DFT results

[SevenNet-0+D3(BJ) (machine-learned potential)] tetragonal BaTiO3 (space group P4mm): volume of the conventional unit cell (Z = 1) = 65.54 Å³
[SOGGA] Ba2NiAgN (space group P4/mmm, #123): unit cell volume = 113.6 Å³, number of atoms in the cell = 5, volume per atom = 22.72 Å³
[r2SCAN+rVV10] Cs3Hg2Br7 (space group Cmmm): cell volume (Z = 2) = 846.7 Å³
[DFT (LDA)] Ni2CuGa3 (space group P-3m1, #164): cell volume V = 70.98 Å³, number of atoms in the cell = 6, volume per atom = 11.83 Å³
[DFT-r2SCAN] Ba3NiO4 (space group Cmcm, #63): volume of the conventional unit cell (Z = 4) = 592.6 Å³, volume per atom = 18.52 Å³
[DFT-r2SCAN] barium zinc fluoride (BaZnF4) (space group Cmc21, #36): cell volume V (24 atoms) = 355.4 Å³
[DFT-r2SCAN] HfTaZn4 (space group F-43m, #216): unit cell volume (24 atoms) = 367.7 Å³, volume per atom = 15.32 Å³
[MACE-MPA-0 (machine-learned potential)] NiAgCo2 (space group P4/mmm, #123): unit-cell volume = 50.73 Å³, number of formula units Z = 1
[BEEF-vdW] stibnite diantimony trisulfide: conventional cell volume = 547.0 Å³, number of formula units Z = 4
[r2SCAN+rVV10] Ru2VO7 (space group P2/c, #13): cell volume V (80 atoms) = 824.0 Å³
[DFT-r2SCAN] TaNb6Al (space group Pmm2, #25): unit cell volume = 143.1 Å³, number of formula units Z = 1, volume per atom = 17.89 Å³
[DFT-r2SCAN] SrTi3Ag5 (space group I4/mmm, #139): conventional cell volume = 733.3 Å³, number of formula units Z = 4
[DFT-r2SCAN] Au2Al3Si5 (space group I-42m, #121): volume of the conventional unit cell = 382.0 Å³, number of atoms in the cell = 20
[optB86b-vdW] Ta2Se (space group P-3m1): unit cell volume = 118.7 Å³, number of formula units Z = 2, volume per atom = 19.79 Å³
[PET-OMat-S (machine-learned potential)] Au2CaSiTe4 (space group I-42m, #121): volume of the conventional unit cell (16 atoms) = 528.9 Å³
[DFT-PBEsol] Ni2Ag3 (space group R-3m): unit-cell volume (hexagonal axes) = 212.6 Å³, number of formula units Z = 3